{"compound": "TbFeSi2", "space_group": "Cmcm", "method": "r²SCAN", "bulk modulus K [GPa]": 118}
{"compound": "Nb2MoS2Se4", "space_group": "P3m1", "method": "r2SCAN+D3(BJ)", "theoretical bandgap [eV]": 0.00}
{"compound": "stannite-type copper zinc germanium sulfide", "method": "r2SCAN with spin–orbit coupling", "remark": "The undoped crystal's own electrons and holes change the coefficient by 10 μV/K or more up to 10¹⁹ per cm³ at 900 K, and the second set's often at heavier doping and lower temperature too. Those values hang on the gap, and on giving electrons and holes the same relaxation time. r2SCAN usually makes a gap too narrow. HSE06 gives these bands a gap of 1.64 eV", "intrinsic S at 600 K [μV/K]": -386, "intrinsic S at 900 K [μV/K]": -244}
{"compound": "Sr3In9Sn2", "space_group": "Immm", "method": "r²SCAN", "4d-projected local density of states at the Fermi level per eV per strontium atom": 0.35, "5s-projected local density of states at the Fermi level per eV per indium atom": 0.085, "5p-projected local density of states at the Fermi level per eV per indium atom": 0.29, "5s-projected local density of states at the Fermi level per eV per tin atom": 0.071, "5p-projected local density of states at the Fermi level per eV per tin atom": 0.36}
{"compound": "TiAl2", "space_group": "I41/amd", "method": "r²SCAN", "electrical resistivity along the a axis at 300 K [uOhm cm]": 14, "resistivity ρ_c at T = 300 K [uOhm cm]": 26}
{"compound": "Y2Mo3O12", "space_group": "Pba2", "method": "r²SCAN", "electron polaron level depth (E_CBM − ε_pol) [eV]": 1.85, "electron self-trapping energy [eV]": 0.76}
{"compound": "MnHf(AsO4)2", "space_group": "I-4m2", "method": "r2SCAN+U and HSE06", "remark": "signs depend on the cell's orientation", "piezoelectric strain coefficient d15 [pC/N]": 5.1, "piezoelectric strain coefficient d31 [pC/N]": 0.9}
{"compound": "beryllium peroxide", "space_group": "Pa-3", "system": "(001) in-plane biaxial strain of -1%", "method": "HSE06+BSE", "electron–hole binding energy of the lowest direct excitonic state [eV]": 1.875, "refractive index at 589 nm including excitonic effects": 1.908}